Computed values

Ca2MgWN4 (calcium magnesium tungsten nitride) [Pmn21, No. 31]
functional: DFT-r2SCAN
mean Bader charge (Ca): 1.49 e
mean Bader charge (Mg): 1.70 e
mean Bader charge (W): 2.41 e
mean Bader charge (N): -1.77 e